- NaBeAs (P4/nmm): r2SCAN unit cell volume (Z = 2) 103.3 Å³, volume per atom 17.22 Å³
- Mg2ScAlO5 (Cmcm): r2SCAN unit cell volume (36 atoms) 339.5 Å³, volume per atom 9.430 Å³